First-principles data

BaInAlF6 (space group P3m1, no. 156), mobile electrons by HSE06 + spin-orbit coupling => Seebeck coefficient (1e+18 cm⁻³ doping, 900 K) -755 μV/K, Seebeck coefficient (1e+19 cm⁻³ doping, 900 K) -557 μV/K, Seebeck coefficient (1e+20 cm⁻³ doping, 900 K) -360 μV/K, Seebeck coefficient (1e+21 cm⁻³ doping, 900 K) -173 μV/K
α-cristobalite AlPO4, holes in the valence band by HSE06 + spin-orbit coupling => Seebeck coefficient (1e+18 cm⁻³ doping, 900 K) 831 μV/K, Seebeck coefficient (1e+19 cm⁻³ doping, 900 K) 633 μV/K, Seebeck coefficient (1e+20 cm⁻³ doping, 900 K) 435 μV/K, Seebeck coefficient (1e+21 cm⁻³ doping, 900 K) 243 μV/K
NaCN phase III, mobile electrons by HSE06 + spin-orbit coupling => Seebeck coefficient (1e+18 cm⁻³ doping, 900 K) -832 μV/K, Seebeck coefficient (1e+19 cm⁻³ doping, 900 K) -634 μV/K, Seebeck coefficient (1e+20 cm⁻³ doping, 900 K) -435 μV/K, Seebeck coefficient (1e+21 cm⁻³ doping, 900 K) -237 μV/K
Y6TeO12 (space group R-3, no. 148), mobile electrons by HSE06 + spin-orbit coupling => Seebeck coefficient (1e+18 cm⁻³ doping, 900 K) -617 μV/K, Seebeck coefficient (1e+19 cm⁻³ doping, 900 K) -420 μV/K, Seebeck coefficient (1e+20 cm⁻³ doping, 900 K) -229 μV/K, Seebeck coefficient (1e+21 cm⁻³ doping, 900 K) -76 μV/K
InTe (space group R-3m, no. 166), holes in the valence band by HSE06 + spin-orbit coupling => Seebeck coefficient (1e+18 cm⁻³ doping, 900 K) 443 μV/K, Seebeck coefficient (1e+19 cm⁻³ doping, 900 K) 315 μV/K, Seebeck coefficient (1e+20 cm⁻³ doping, 900 K) 143 μV/K
GeP2Se6 (space group R3, no. 146), mobile electrons by r2SCAN + spin-orbit coupling (remark: The undoped crystal's own electrons and holes change the coefficient by 10 μV/K or more up to 10¹⁸ per cm³ at 600 K and up to 10¹⁹ at 900 K, and the second set's often at heavier doping and lower temperature too. Those values hang on the gap, and on giving electrons and holes the same relaxation time. r2SCAN usually makes a gap too narrow. HSE06 gives these bands a gap of 1.01 eV) => Seebeck coefficient (1e+18 cm⁻³ doping, 900 K) -236 μV/K, Seebeck coefficient (1e+19 cm⁻³ doping, 900 K) -299 μV/K, Seebeck coefficient (1e+20 cm⁻³ doping, 900 K) -212 μV/K, Seebeck coefficient (1e+21 cm⁻³ doping, 900 K) -110 μV/K
chalcopyrite AgGaSe2 (space group I-42d, no. 122), mobile electrons by r2SCAN + spin-orbit coupling => Seebeck coefficient (1e+18 cm⁻³ doping, 900 K) -354 μV/K, Seebeck coefficient (1e+19 cm⁻³ doping, 900 K) -178 μV/K, Seebeck coefficient (1e+20 cm⁻³ doping, 900 K) -64 μV/K
LaMoN3 (space group R3c), electrons by r2SCAN + spin-orbit coupling (remark: The undoped crystal's own electrons and holes change the coefficient by 10 μV/K or more up to 10¹⁸ per cm³ at 900 K, and the second set's often at heavier doping and lower temperature too. Those values hang on the gap, and on giving electrons and holes the same relaxation time. r2SCAN usually makes a gap too narrow. HSE06 gives these bands a gap of 1.91 eV) => Seebeck coefficient (1e+18 cm⁻³ doping, 900 K) -769 μV/K, Seebeck coefficient (1e+19 cm⁻³ doping, 900 K) -591 μV/K, Seebeck coefficient (1e+20 cm⁻³ doping, 900 K) -394 μV/K, Seebeck coefficient (1e+21 cm⁻³ doping, 900 K) -205 μV/K
Mg3CrN4 (space group Pmn21, no. 31), mobile electrons by HSE06 + spin-orbit coupling => Seebeck coefficient (1e+18 cm⁻³ doping, 900 K) -824 μV/K, Seebeck coefficient (1e+19 cm⁻³ doping, 900 K) -626 μV/K, Seebeck coefficient (1e+20 cm⁻³ doping, 900 K) -427 μV/K, Seebeck coefficient (1e+21 cm⁻³ doping, 900 K) -229 μV/K
In5S5Br (space group Pmn21, no. 31), mobile electrons by HSE06 + spin-orbit coupling => Seebeck coefficient (1e+18 cm⁻³ doping, 900 K) -638 μV/K, Seebeck coefficient (1e+19 cm⁻³ doping, 900 K) -440 μV/K, Seebeck coefficient (1e+20 cm⁻³ doping, 900 K) -244 μV/K, Seebeck coefficient (1e+21 cm⁻³ doping, 900 K) -76 μV/K
Sr3Hf2O7 (space group Ccce, no. 68), holes in the valence band by r2SCAN + spin-orbit coupling => Seebeck coefficient (1e+18 cm⁻³ doping, 900 K) 836 μV/K, Seebeck coefficient (1e+19 cm⁻³ doping, 900 K) 638 μV/K, Seebeck coefficient (1e+20 cm⁻³ doping, 900 K) 441 μV/K, Seebeck coefficient (1e+21 cm⁻³ doping, 900 K) 249 μV/K
CaSnTeO6 (space group P312, no. 149), mobile electrons by r2SCAN + spin-orbit coupling => Seebeck coefficient (1e+18 cm⁻³ doping, 900 K) -532 μV/K, Seebeck coefficient (1e+19 cm⁻³ doping, 900 K) -336 μV/K, Seebeck coefficient (1e+20 cm⁻³ doping, 900 K) -155 μV/K